Crystal; Space group; Method; Result
cubic trivanadium silicide; -; DFT (r2SCAN); "cell volume V 102.8 Å³; number of atoms in the cell 8; volume per atom 12.84 Å³"
ordered BaGa2Te1.5Se2.5; Pm, monoclinic; vdW-DF-cx; unit cell volume (14 atoms) 432.3 Å³
phosphorus mononitride (PN); C2/m, monoclinic; HSE06+D3(BJ); volume of the unit cell (8 atoms) 155.4 Å³
Ba2Pb(AsO4)2; R-3m; DFT (r2SCAN); "unit cell volume (hexagonal axes) 600.6 Å³; number of atoms in the cell 39"
PbNbP2O8; C2/m; TM; volume of the unit cell (24 atoms) 325.8 Å³
lanthanum hexaboride (LaB6); Pm-3m, cubic; SevenNet-0 (machine-learned potential); "unit cell volume 71.77 Å³; number of atoms in the cell 7"
SrSi2; R-3m; OFR2; unit cell volume (hexagonal axes, Z = 6) 427.3 Å³
TbInSiO5; P21/c; r2SCAN+rVV10; "cell volume 382.1 Å³; number of formula units Z 4"
BaAl2Ge2; Pnma; DFT (r2SCAN); "cell volume 482.2 Å³; number of atoms in the cell 20"
ruthenium aluminide (RuAl); R-3m, rhombohedral; PET-OMat-S (machine-learned potential); "cell volume V (hexagonal axes, 6 atoms) 81.41 Å³; volume per atom 13.57 Å³"
Mo; Im-3m; BLYP; cell volume V (2 atoms) 32.82 Å³
Li2SiTeO6; R3, rhombohedral; DFT (PBEsol); "cell volume (hexagonal axes, 30 atoms) 298.0 Å³; volume per atom 9.932 Å³"